Crystal & Symmetry & Method & Magnetic moment [μB per formula unit] \\
\hline
orthorhombic GeIrO4 & #65 & r2SCAN meta-GGA & 0.00 \\
rhombohedral MgHg3Se4 & #160 & r2SCAN+rVV10 & 0.00 \\